Computed values

formula  symmetry  theory  remark  result
CoN$_4$Sc$_2$V  No. 14  r2SCAN+rVV10  -  net magnetic moment 0.00 μB per formula unit
V2TaNbO8  Immm  DFT (PBEsol)  another spin order may be lower  magnetic moment per formula unit 3.89 μB
zinc-blende CSi  -  DFT (r2SCAN)  -  magnetic moment per formula unit 0.00 μB
K$_2$O$_5$Ti$_2$  No. 15  r2SCAN+U  -  net magnetic moment 0.00 μB/formula unit
CoGa$_{16}$Ir$_{14}$  No. 225  DFT (r2SCAN)  -  total spin moment 0.00 μB/formula unit
H$_3$PdRb$_3$  No. 123  DFT (r2SCAN)  -  total spin moment 0.00 μB/formula unit
Al$_6$Pt  No. 123  r2SCAN+rVV10  -  total spin moment 0.00 μB per formula unit
Pd4In3Sn  R3  DFT (PBEsol)  -  net moment per formula unit 0.00 μB